Ba2InSbSe5 [Cmc2_1] | PBEsol, harmonic | ω_upper/ω_lower for the first phonon band gap (PBEsol, 1 if none) 1.05 | harmonic ZPVE at the GGA-PBEsol level 20.2 meV atom⁻¹ | PBEsol vibrational entropy S_vib at 298 K 398.7 J/(mol K)